Calculated properties

Crystal & Space group & System & Method & Remark & Result \\
\hline
KTmGeCl6 & P312 & - & r²SCAN+rVV10 & 4f levels left out & energy above hull 32 meV/atom; density 3.10 g/cm³ \\
zinc silicon arsenide & R3m & - & optB88-vdW & without LO-TO splitting & highest zone-center phonon frequency 403 cm-1 \\
H$_{6}$InGaN$_{2}$F$_{6}$ & Cm & +2% equibiaxial strain in (001), other strain components zero & HSE06@PBE & - & theoretical smallest direct gap 6.696 eV \\
terbium iron garnet (Tb$_{3}$Fe$_{5}$O$_{12}$) & - & - & r²SCAN+U & - & electrons per atom (filled shells, Tb 5d) 1.2; band centre from the valence band top (filled shells, Tb 5d) -3.26 eV; electrons per atom (filled shells, Fe 3d) 5.7; band centre from the valence band top (filled shells, Fe 3d) -5.32 eV; electrons per atom (filled shells, O 2p) 5.1; band centre from the valence band top (filled shells, O 2p) -2.65 eV \\
IrNiAgF$_{6}$ & P-31c & at a temperature of 300 K & r²SCAN+U & - & frequency below which heat is carried in 100 nm grains (50%) 50 cm-1; frequency below which heat is carried in 100 nm grains (90%) 152 cm-1 \\
FeBiY$_{2}$O$_{7}$ & Imma & - & HSE06 & - & electronic permittivity 4.87; refractive index 2.21; birefringence 0.179; reflectance below the gap 0.142; electronic polarisability 18.9 Å³ per formula unit \\
MnBPO$_{6}$H$_{2}$ & P3$_{2}$21 & - & r²SCAN+U & - & gap slope with pressure 5.4 meV/GPa; theoretical gap slope with log volume -0.48 eV; log moment slope with log volume 0.04; hydrostatic bulk modulus 88.8 GPa \\
WHfO4 & Imm2 & on the lattice of WTiO4 & PBEsol & - & lowest optical phonon at the zone centre (negative if imaginary) -122.4 cm⁻¹ \\